CaIn4Sn (Cmcm), 119Sn Mössbauer spectrum
functional: DFT (r2SCAN)
Sn isomer shift δ (vs. CaSnO<sub>3</sub> or SnO<sub>2</sub>): 2.73 mm/s
electric quadrupole splitting at the tin nucleus: 1.10 mm/s
EFG V<sub>zz</sub> (Sn): -13.0 ×10²¹ V/m²
electric field gradient asymmetry η at the tin nucleus: 0.33

La5Zn4Sn (P4/mmm), 119Sn Mössbauer spectrum
functional: DFT (r2SCAN)
Sn isomer shift δ (vs. CaSnO<sub>3</sub> or SnO<sub>2</sub>): 2.14 mm/s
electric quadrupole splitting at the tin nucleus: 1.19 mm/s
EFG V<sub>zz</sub> (Sn): -14.4 ×10²¹ V/m²
electric field gradient asymmetry η at the tin nucleus: 0.00

Sn<sub>12</sub>Co<sub>4</sub>Y (Im-3), Sn-119 Moessbauer spectrometry
functional: DFT (r2SCAN)
Sn isomer shift δ (vs. CaSnO<sub>3</sub> or SnO<sub>2</sub>): 2.24 mm/s
electric quadrupole splitting at the tin nucleus: 1.78 mm/s
EFG V<sub>zz</sub> (Sn): -21.2 ×10²¹ V/m²

Rh2FeSn (Fm-3m), 119Sn Mössbauer spectrum
functional: DFT (r2SCAN)
Sn isomer shift δ (vs. CaSnO<sub>3</sub> or SnO<sub>2</sub>): 1.24 mm/s
electric quadrupole splitting at the tin nucleus: 0.04 mm/s
EFG V<sub>zz</sub> (Sn): -0.53 ×10²¹ V/m²
electric field gradient asymmetry η at the tin nucleus: 0.00

SnZnNbTi (Pmmm), Sn-119 Moessbauer spectrometry
functional: DFT (r2SCAN)
Sn isomer shift δ (vs. CaSnO<sub>3</sub> or SnO<sub>2</sub>): 1.52 mm/s
electric quadrupole splitting at the tin nucleus: 1.15 mm/s
EFG V<sub>zz</sub> (Sn): -13.8 ×10²¹ V/m²
electric field gradient asymmetry η at the tin nucleus: 0.15

Sn<sub>2</sub>Pd<sub>5</sub> (Ibam), Sn-119 Moessbauer spectrometry
functional: DFT (r2SCAN)
Sn isomer shift δ (vs. CaSnO<sub>3</sub> or SnO<sub>2</sub>): 1.57 mm/s
electric quadrupole splitting at the tin nucleus: 0.58 mm/s
EFG V<sub>zz</sub> (Sn): -6.96 ×10²¹ V/m²
electric field gradient asymmetry η at the tin nucleus: 0.27

CuSnP (P-6m2), 119Sn Mössbauer spectrum
functional: DFT (r2SCAN)
Sn isomer shift δ (vs. CaSnO<sub>3</sub> or SnO<sub>2</sub>): 3.47 mm/s
electric quadrupole splitting at the tin nucleus: -0.39 mm/s
EFG V<sub>zz</sub> (Sn): 4.68 ×10²¹ V/m²
electric field gradient asymmetry η at the tin nucleus: 0.00

SnGaAg<sub>6</sub> (P4/mmm), Sn-119 Moessbauer spectrometry
functional: DFT (r2SCAN)
Sn isomer shift δ (vs. CaSnO<sub>3</sub> or SnO<sub>2</sub>): 2.13 mm/s
electric quadrupole splitting at the tin nucleus: -0.11 mm/s
EFG V<sub>zz</sub> (Sn): 1.34 ×10²¹ V/m²
electric field gradient asymmetry η at the tin nucleus: 0.00